[r²SCAN] cubic Au2ZrGa (space group Fm-3m, No. 225), Au-197 Moessbauer spectrometry: ΔEQ(Au) = 0.00 mm/s